C9H7AgN2 in P21, H vacancy, site 2a at 0.45 0.34 0.78 by r2SCAN+rVV10 with HSE06 band edges → number of unpaired electrons (q = 0) 1, number of unpaired electrons (q = -1) 0.00